monoclinic Sr3Zn4Si2 (space group C2/m) by r2SCAN → volume of the conventional unit cell (18 atoms) 436.1 Å³
TiFe2Cr (space group P4/mmm) by MACE-MPA-0 (machine-learned potential) → volume of the conventional unit cell (Z = 1) 49.15 Å³
cubic V6CuNi (space group Pm-3) by optB88-vdW → volume of the conventional unit cell 102.8 Å³, number of atoms in the cell 8, volume per atom 12.85 Å³
orthorhombic KB5C (space group Pmc21) by PBE → volume of the conventional unit cell (14 atoms) 141.4 Å³, volume per atom 10.10 Å³
tetragonal MgCd2Sn (space group P4/mmm) by LAK → volume of the conventional unit cell (Z = 1) 97.07 Å³, volume per atom 24.27 Å³
rock-salt yttrium phosphide by r2SCAN → volume of the conventional unit cell (Z = 4) 183.5 Å³
half-Heusler TiPtGe by PBEsol → volume of the conventional unit cell 207.3 Å³, number of formula units Z 4
post-perovskite magnesium metasilicate by rigid-ion Morse (force field) → volume of the conventional unit cell (20 atoms) 173.9 Å³, volume per atom 8.697 Å³
CdBeSeTe (space group Pmm2) by r2SCAN+D3(BJ)-ATM → volume of the conventional unit cell 100.3 Å³, number of atoms in the cell 4
orthorhombic ScFeSi (space group Pnma) by r2SCAN → volume of the conventional unit cell 184.6 Å³, number of atoms in the cell 12
orthorhombic IrNi5 (space group Amm2) by r2SCAN → volume of the conventional unit cell (12 atoms) 136.5 Å³
argutite (germanium dioxide) by optB88-vdW → volume of the conventional unit cell (Z = 2) 57.84 Å³, volume per atom 9.640 Å³
monoclinic CmTaO4 (space group P2/c) by r2SCAN → volume of the conventional unit cell 157.1 Å³, number of atoms in the cell 12
hexagonal YScCTe (space group P63mc) by r2SCAN → volume of the conventional unit cell 162.8 Å³, number of atoms in the cell 8, volume per atom 20.35 Å³
monoclinic Cu2AlBS4 (space group C2) by TPSS → volume of the conventional unit cell (16 atoms) 262.1 Å³, volume per atom 16.38 Å³
tetragonal BaAg2As4 (space group I4/mmm) by r2SCAN+rVV10 → volume of the conventional unit cell 361.9 Å³, number of formula units Z 2
Ga3AlSb4 (space group P3m1) by PET-OMat-S (machine-learned potential) → volume of the conventional unit cell (8 atoms) 240.8 Å³
PdSnSb (space group F-43m) by SCAN → volume of the conventional unit cell (12 atoms) 276.7 Å³, volume per atom 23.06 Å³
rhombohedral SrBiO3 (space group R-3) by PBEsol+D3 → volume of the conventional unit cell (hexagonal axes, 30 atoms) 477.5 Å³
Ti3SnO8 (space group P2) by HSE06 → volume of the conventional unit cell 126.5 Å³, number of atoms in the cell 12
tetragonal NdAc (space group P4/mmm) by r2SCAN → volume of the conventional unit cell 80.40 Å³, number of formula units Z 1
Zr2Ge (space group I4/mcm) by LDA → volume of the conventional unit cell 227.3 Å³, number of formula units Z 4
PbSnSe2 (space group R3m) by LDA → volume of the conventional unit cell (hexagonal axes, 12 atoms) 326.2 Å³
orthorhombic Co5Si (space group Cmmm) by PET-OMat-S (machine-learned potential) → volume of the conventional unit cell 128.3 Å³, number of atoms in the cell 12
ZrTiSi2 (space group Amm2) by PET-MAD-S 1.6 (machine-learned potential) → volume of the conventional unit cell 130.7 Å³, number of formula units Z 2
CdPtSe2 (space group P-3m1) by MACE-MPA-0 (machine-learned potential) (remark: doubtful: it relaxed to a cell whose proportions differ from the given one's by over 8%) → volume of the conventional unit cell 105.4 Å³, number of atoms in the cell 4
monoclinic BiSb3Se4Te2 (space group Pm) by PBE+D3(BJ) → volume of the conventional unit cell 283.6 Å³, number of atoms in the cell 10
cubic CdO (cadmium oxide) (space group Fm-3m) by r2SCAN+rVV10 → volume of the conventional unit cell (8 atoms) 103.0 Å³, volume per atom 12.87 Å³
cubic NaCaCdBi (space group F-43m) by PBEsol+D3(BJ) → volume of the conventional unit cell (Z = 4) 410.3 Å³, volume per atom 25.64 Å³
tetragonal Na2InGaTe4 (space group I-42m) by LDA → volume of the conventional unit cell 546.0 Å³, number of formula units Z 2, volume per atom 34.13 Å³
monoclinic InGaAl2S6 (space group Cm) by PBE → volume of the conventional unit cell 502.8 Å³, number of formula units Z 2, volume per atom 25.14 Å³
Nb2AlB6 (space group P6/mmm) by PBEsol → volume of the conventional unit cell 80.28 Å³, number of formula units Z 1